{"formula": "Fe2Sc2C3", "sg": "C2/m", "xc": "r2SCAN meta-GGA", "E_hull [meV/atom]": 86, "cohesive energy [eV/atom]": 6.04, "DOS at EF [per eV per atom]": 0.24, "bare electronic specific heat coefficient γ [mJ/(mol K²)]": 3.99, "density [g/cm3]": 4.91}
{"formula": "MgCoRhGa", "sg": "F-43m", "xc": "r2SCAN meta-GGA", "E_hull [meV/atom]": 82, "cohesive energy [eV/atom]": 4.06, "DOS at EF [per eV per atom]": 0.26, "bare electronic specific heat coefficient γ [mJ/(mol K²)]": 2.44, "density [g/cm3]": 7.90}
{"formula": "AgPd3Mg5", "sg": "P63/mcm", "xc": "r2SCAN meta-GGA", "E_hull [meV/atom]": 63, "cohesive energy [eV/atom]": 3.11, "DOS at EF [per eV per atom]": 0.33, "bare electronic specific heat coefficient γ [mJ/(mol K²)]": 7.02, "density [g/cm3]": 5.93}
{"formula": "Y6Sb3AsS2", "sg": "C2/m", "xc": "r²SCAN+rVV10", "E_hull [meV/atom]": 38, "cohesive energy [eV/atom]": 5.39, "DOS at EF [per eV per atom]": 0.29, "bare electronic specific heat coefficient γ [mJ/(mol K²)]": 8.3, "density [g/cm3]": 5.59, "formation energy E_f calculated with spin–orbit coupling (SOC) [eV/atom]": -1.752}